DFT-r2SCAN gives NaNbN2 (R-3m) a total spin moment of 0.00 μB per formula unit.
optB88-vdW+U predicts that VInAsF6 (P3) (remark: another spin order may be lower) has a total magnetic moment of 3.00 μB per formula unit.